When AsO8PTl6 (P3, trigonal) is calculated with r2SCAN, the V/N is 20.8 Å^3/atom. When Al2Rh3V (P4/mmm, tetragonal) is calculated with r2SCAN, the V/N is 13.4 Å^3/atom. When ordered Sn0.5Si0.5O2 (I-4, tetragonal) (7.5 GPa) is calculated with rigid-ion Morse (force field), the V/N is 12.8 Å^3/atom. We ran SevenNet-l3i5 (machine-learned potential) on Ta5Cr (P4/mmm) and found that its V/N is 17.2 Å^3/atom. We ran r²SCAN+rVV10 on BiSn3Te4Y8 (R-3m, rhombohedral) and found that its V/N is 29.9 Å^3/atom. We ran HSE06+D3 on S2Sc2Te (Immm, orthorhombic) and found that its V/N is 23.8 Å^3/atom. When half-Heusler AsCoTi (4 GPa) is calculated with PBEsol, the V/N is 13.9 Å^3/atom. When Ca3In2Ir2 (Pbcm, orthorhombic) is calculated with r2SCAN, the V/N is 24.4 Å^3/atom.